Simulation summary

Compound; Space group; Method; Remark; Result
Mo2SeS3; Cm; GFN1-xTB (tight binding); doubtful: it relaxed to a cell whose proportions differ from the given one's by over 8%; "volume of the conventional unit cell 440.0 Å³; number of formula units Z 4; volume per atom 18.33 Å³"
Ni1 P2 Si1; P3m1, #156; r²SCAN; -; volume of the conventional unit cell (Z = 1) 66.72 Å³
Co5 Mo1 Ti4; P4/mmm, #123; SevenNet-0 (machine-learned potential); -; "volume of the conventional unit cell 131.1 Å³; number of atoms in the cell 10"
ScMoO2; C2/c; r²SCAN+U; -; "volume of the conventional unit cell (16 atoms) 223.7 Å³; volume per atom 13.98 Å³"
Bi4 Co1 Mn1; P2/m, #10; GGA-PBE; -; volume of the conventional unit cell (Z = 1) 149.4 Å³
Ca2IrCuAl; Imm2; r²SCAN; -; volume of the conventional unit cell (Z = 2) 206.7 Å³
Ge1 Ni6 Si1; P4/mmm, #123; r²SCAN; -; "volume of the conventional unit cell 85.68 Å³; number of formula units Z 1"
Li4Br3Cl; Pm-3m; PET-OMAD-S (machine-learned potential); -; "volume of the conventional unit cell 152.1 Å³; number of formula units Z 1"
Ag1 Cu3 Y2; P4mm, #99; PET-OMat-S (machine-learned potential); -; volume of the conventional unit cell (6 atoms) 112.2 Å³
VMoP2; Pmc21; HSE; -; "volume of the conventional unit cell (Z = 2) 108.7 Å³; volume per atom 13.59 Å³"
La4NiGa3; Pmm2; HSE; -; "volume of the conventional unit cell 213.7 Å³; number of formula units Z 1"
Au1 In6 Pd3 Pt2; Immm, #71; optPBE-vdW; -; volume of the conventional unit cell (24 atoms) 452.3 Å³
K2 Pt1 Te2; Immm, #71; r²SCAN+rVV10; -; "volume of the conventional unit cell 317.9 Å³; number of atoms in the cell 10"
Fe1 Li2 O4 Si1; Pmn2_1, #31; r²SCAN; -; "volume of the conventional unit cell 163.7 Å³; number of atoms in the cell 16; volume per atom 10.23 Å³"
P2 Pt1 Si1; P-4m2, #115; r²SCAN; -; volume of the conventional unit cell (Z = 1) 73.02 Å³
Ba1 O3 Ta1; Pm-3m, #221; r²SCAN; -; volume of the conventional unit cell (Z = 1) 68.50 Å³
Al2 Ta1 Ti1; P4/mmm, #123; GGA-PBEsol; -; volume of the conventional unit cell (4 atoms) 64.32 Å³
F8 Ga2 Ti1; C2/m, #12; r²SCAN; -; "volume of the conventional unit cell 291.9 Å³; number of formula units Z 2"
IrGe; Pnma; vdW-DF2; -; volume of the conventional unit cell (Z = 4) 143.8 Å³
O8 Ta2 Zn3; C2/c, #15; r²SCAN; -; "volume of the conventional unit cell 638.0 Å³; number of formula units Z 4"
B2 F7 K1; C2, #5; r²SCAN+rVV10; -; "volume of the conventional unit cell 289.6 Å³; number of atoms in the cell 20"
C2 Si1 Ta1; P3m1, #156; GGA-PBEsol; -; "volume of the conventional unit cell 96.72 Å³; number of formula units Z 2; volume per atom 12.09 Å³"
Mn1 Pt7 Si2; I4/mmm, #139; DFT-LDA; -; "volume of the conventional unit cell (Z = 2) 293.7 Å³; volume per atom 14.68 Å³"
Br6 Po1 Ru1; P-1, #2; r²SCAN+rVV10; -; "volume of the conventional unit cell (64 atoms) 2004 Å³; volume per atom 31.32 Å³"